First-principles data

Within PET-MAD-S 1.6 (machine-learned potential), IrKS2 [P-3m1] is found to have a K0 of 69 GPa.
Within r2SCAN meta-GGA, IrSnCaO6 [P-31c] is found to have a K0 of 106 GPa.
VNd7O4Se8 [Pbam] was studied in r2SCAN meta-GGA, where its average QTAIM atomic volume of Nd equals 18.7 Å³, its average QTAIM atomic volume of V equals 10.0 Å³, its average QTAIM atomic volume of O equals 13.0 Å³ and its average QTAIM atomic volume of Se equals 33.1 Å³.
Within r2SCAN+rVV10, NaGeS2 [R-3m] is found to have a plasma frequency ωp along a of 4.05 eV, an unscreened plasma frequency along b of 4.05 eV, a plasma frequency ωp along c of 1.76 eV and a plasma frequency maximized over polarization directions of 4.05 eV.
a two-layer CrOCl slab was studied in r2SCAN+rVV10 (remark: this method failed a lab check: normal stiffness), where its interfacial normal stiffness equals 45.0 GPa/nm.
AlZn6AgBa2 [C2/m] was studied in r2SCAN meta-GGA, where its electronic density of states at the Fermi level N(EF) equals 0.44 per eV per atom.
Within r2SCAN meta-GGA, SrAc2HfO6 [R3] is found to have a closest Hf–O contact distance of 2.08 angstrom, a closest Sr–O contact distance of 2.41 angstrom and a closest Ac–O contact distance of 2.45 angstrom.
Within r2SCAN meta-GGA, CoPtSn4 [R-3m] is found to have a ρλ along the worst axis of 19.8 ×10⁻¹⁶ Ω m².
Within M08-HX, SnTiO4 [I-4m2] is found to have a computed Eg (direct) of 7.768 eV.
Within r2SCAN meta-GGA, Pd3Mg2Sb [P-3m1] is found to have a K0 of 115 GPa.
Within HSE06 hybrid DFT, CdTlRbTe3 [Cc] is found to have a computed Eg^dir of 1.35 eV.
Within HSE06+D3, Cu3Li5Cs8Te8 [P-4m2] is found to have an E_form of -1.0 eV atom⁻¹.